Q: What does DFT-r2SCAN give for tetragonal NiZr4Ge (I422)?
A: The σ_abs/V for a small spherical nanoparticle in water at λ = 400–700 nm is 17 μm²/μm³ and the σ_abs/V for a small spherical nanoparticle in water at λ = 700–1350 nm is 4.4 μm²/μm³.